BrCl5Cs2Ge2 (space group Cm, no. 8) by LDA (remark: doubtful: it includes the strain energy of another functional's geometry) -> formation energy -1.43 eV per atom
LiCaNdF6 (space group P3) by r2SCAN0 -> formation energy -4.17 eV per atom
Al2AmS4 (space group Cccm, no. 66) by r2SCAN -> formation energy -1.57 eV per atom
3R-zirconium dichloride by revPBE (remark: it relaxed far from the starting structure) -> formation energy -1.60 eV per atom; vs measured: ZrCl2 (phase not stated): formation enthalpy = -502 kJ/mol (298.15 K)
CuZn2IrO6 (space group P21/c) by r2SCAN+U -> formation energy -1.12 eV per atom
MoNbNi6 (space group P-6m2, no. 187), superlattice with 1/1 periodicity by LDA (remark: doubtful: it includes the strain energy of another functional's geometry) -> formation energy -0.21 eV per atom
Ba4SbOTe (space group Cmcm) by r2SCAN+rVV10 -> formation energy -1.86 eV per atom
perovskite lanthanum yttrium oxide by r2SCAN -> formation energy -3.76 eV per atom